Computed values

CaC2 [I4/mmm], C vacancy; r2SCAN with HSE06 band edges; transition level above valence band (+1/0) 1.67 eV; transition level below conduction band (+1/0) 0.94 eV